With HSE06+D3, we obtain for CdCl<sub>2</sub>·H<sub>2</sub>O (No. 2) a total spin moment of 0.00 μB per formula unit.
Calculations on La<sub>3</sub>Ni<sub>4</sub>Sn<sub>4</sub> (No. 71) with GGA-PBE yield a total spin moment of 0.00 μB per formula unit.